Calculated properties

| Formula | Symmetry | System | Theory | Remark | Result |
|---|---|---|---|---|---|
| BaRhSi3 | I4mm | - | DFT (LDA) | - | volume 18.5 Å^3/atom |
| VRu6Ir2 | Cmcm | - | DFT-r2SCAN | - | average vacancy-set energy 2.61 eV |
| Ti2VO5 | C2/c | start: r²SCAN | spin-polarised G₀W₀@r2SCAN (with PBEsol+U's spin-orbit coupling added) | - | CBM exchange splitting Δex (G₀W₀/r²SCAN + SOC) 0.00 eV; position of the lowest empty d state relative to the CBM from r²SCAN-based G₀W₀ with spin-orbit coupling 0.00 eV |
| monolayer WS2 on Rh(111) | - | - | r2SCAN+rVV10 | - | work of separation without relaxation 1.305 J/m2; vertical distance between the monolayer and the surface 2.277 Å; work function Φ of the contact 5.276 eV; vacuum level shift on adding the 2D layer -0.526 eV |
| hafnium(IV) telluride | P-3m1 | - | vdW-DF3-opt2 | - | volume 29.6 Å^3/atom |
| Sc3MgC | P63/mmc | - | DFT-r2SCAN | - | mean ε2 over 800–2500 nm (interband only, no Drude term) 29 |
| Co2Ni2Ga | R-3m | - | DFT-r2SCAN | - | magnetization M 0.00 μB/atom |
| Ba4PtI3 | P2/c | - | r2SCAN+rVV10 | - | nearest-neighbour bond length d(Ba–Pt) 3.05 Å; nearest-neighbour bond length d(Ba–I) 3.48 Å |
| YRhSb | Pnma | (1 0 1) facet | DFT-r2SCAN | - | surface energy σ 1.12 J/m2 |
| HfRuBr6 | P-31m | - | DFT-r2SCAN | doubtful | conduction-band effective mass 1.53 mₑ |
| TmNiGa2 | Cmcm | - | DFT-r2SCAN | - | Ga 4p orbital occupancy per atom 2.3; EF-referenced center of mass of the occupied Ga 4p partial DOS -3.08 eV |
| Sr8Bi5Cl | I-4 | - | r2SCAN+rVV10 | - | nearest-neighbour bond length d(Sr–Bi) 3.30 Å; nearest-neighbour bond length d(Sr–Cl) 3.30 Å |